compound	symmetry	system	method	remark	result
antiperovskite Sc3InN	Pm-3m	-	r2SCAN	without LO-TO splitting	highest optical phonon frequency at Γ 475 1/cm
MgTe/Cd0.875Mg0.125Se0.1875Te0.8125 on CdSe0.0625Te0.9375(110)	-	-	HSE06+SOC	-	conduction-band edge of Cd₀.₈₇₅Mg₀.₁₂₅Se₀.₁₈₇₅Te₀.₈₁₂₅ above that of MgTe -1.110 eV; valence-band edge of MgTe above that of Cd₀.₈₇₅Mg₀.₁₂₅Se₀.₁₈₇₅Te₀.₈₁₂₅ -0.525 eV; calculated energy gap of MgTe 2.933 eV; calculated energy gap of Cd₀.₈₇₅Mg₀.₁₂₅Se₀.₁₈₇₅Te₀.₈₁₂₅ 1.297 eV
Ba₄NiTc₂O₁₂	R3̄m	-	r2SCAN+U	-	mh (∥ ab) 2.0 mₑ; effective hole mass along the crystallographic c axis 8.2 mₑ
YCoSn	P6̄2m	-	r2SCAN	-	electronic DOS at the Fermi energy 0.46 per eV per atom
KFeUSe₃	Cmcm	-	r2SCAN+rVV10	-	calculated SOC-corrected band gap 0.00 eV
KLiNpBr5	C2/c	-	r2SCAN+U	-	magnitude of the Np spin magnetic moment with spin-orbit coupling 3.65 μB; net spin magnetisation including spin-orbit coupling 3.88 μB per formula unit
ScHfSi₄	Amm2	-	r2SCAN	metallic, and in good metals electrons carry most of the heat	Pugh's ratio B/G 1.22; compressional wave velocity 6.42 km/s; transverse speed of sound 4.02 km/s; average speed of sound 4.43 km/s; T_Debye 518 K; minimum lattice thermal conductivity 1.2 W m-1 K-1
Sc₂Pd₃Si₅	Ibam	-	r2SCAN	-	electronic DOS at the Fermi energy 0.30 per eV per atom
Fe₂CuGa	I4/mmm	-	r2SCAN	-	shear modulus 52.1 GPa; Young's modulus 141 GPa; transverse contraction ratio 0.35; mass per unit volume 8.34 g/cm3; K 155 GPa; elastic anisotropy (universal index) 11
In2UI4Cl2	C2/m	-	r2SCAN+rVV10	-	magnetic moment at the U site 1.88 μB; magnetic moment at the Cl site -0.04 μB
lanthanum lutetium oxide	P3m1	(112̄0) slab, 3.7 Å film	r2SCAN	-	γ_surf 1.1 J/m^2
Ge2SeS	P21/m	(100) surface	r2SCAN	-	γ_surf 0.1 J/m^2
Al₃PAsSb	P3m1	-	N12	-	volume per atom 23 Å³/atom
TaMoFe₄	P3̄m1	-	PBEsol+DMFT	-	largest long-lived d-shell local moment in the paramagnetic state 0.512 μB; largest instantaneous d-electron local moment 1.866 μB; QP mass enhancement 1.562
CaAgF₅	P1̄	-	r2SCAN	-	volume per atom 16 Å³/atom
In₂HfGeTe₆	P3	-	r2SCAN+rVV10	-	volume per atom 32 Å³/atom